{"compound": "SmCrO3", "space_group": "Pnma", "method": "r2SCAN+U", "ratio of bulk modulus to shear modulus": 1.98, "longitudinal wave velocity [km/s]": 6.77, "transverse speed of sound [km/s]": 3.72, "average acoustic velocity [km/s]": 4.15, "Debye temp. [K]": 550, "minimum lattice thermal conductivity κ_min [W/m-K]": 1.6}
{"compound": "Ni(SO4)2", "space_group": "R3", "method": "r2SCAN+U", "stiffness coefficient c15 [GPa]": 2.1}
{"compound": "tetragonal CsHF2", "system": "(112) slab, outermost layer F, subsurface Cs2H2F2", "method": "r2SCAN", "occupied surface-state level above the bulk VBM [eV]": 0.15, "direction-averaged surface stress (tensile positive) [N/m]": 0.1}
{"compound": "tetragonal intermetallic Hf2PdPt9", "space_group": "P4/mmm", "method": "r2SCAN", "Drude plasma energy ħΩ_p [eV]": 4.09, "rms electron group velocity at EF [×10⁵ m/s]": 3.52, "electrical resistivity times electron MFP [×10⁻¹⁶ Ω m²]": 12.0, "min. plasma freq. [eV]": 2.96, "Drude plasma energy (maximum over directions) [eV]": 4.55, "resistivity scaling figure of merit ρλ for the best axis [×10⁻¹⁶ Ω m²]": 9.83}
{"compound": "monoclinic C8H40N4O16P4", "space_group": "P2_1/c", "system": "(001) slab, outermost layer H (out of HO), subsurface H, C (out of CH2O), 2 H, H (out of HN), a half layer of C, N (out of HN), 2 H, H2O (out of CH2O), O, O (out of HO) and O, from the bulk band edges", "method": "r2SCAN+rVV10", "conduction band minimum below the vacuum level [eV]": -0.8}
{"compound": "AgBiCuF6", "space_group": "C2/c", "method": "r2SCAN", "energy above the convex hull [meV atom⁻¹]": 105, "cohesive energy per atom [eV/atom]": 3.53, "density [g/cm3]": 6.01, "formation enthalpy with spin-orbit coupling [eV/atom]": -1.871}
{"compound": "orthorhombic radium nickel oxide RaNiO2", "space_group": "Cmcm", "method": "r2SCAN+U", "V/N [Å^3/atom]": 17}
{"compound": "hexagonal Zr7Hf6AsN12", "space_group": "P-6m2", "method": "r2SCAN, harmonic", "lowest zone-center optical phonon frequency from r2SCAN (imaginary modes shown as negative) [1/cm]": 36, "r2SCAN maximum zone-center phonon frequency without the nonanalytic correction [1/cm]": 583, "minimum r2SCAN phonon frequency at cell-doubling zone-boundary points (negative if imaginary) [1/cm]": 18, "frequency of the most unstable phonon mode from r2SCAN (negative, or 0 if all modes are stable) [1/cm]": 0, "max. phonon freq. (r2SCAN) [1/cm]": 583, "average phonon frequency (r2SCAN) [1/cm]": 332}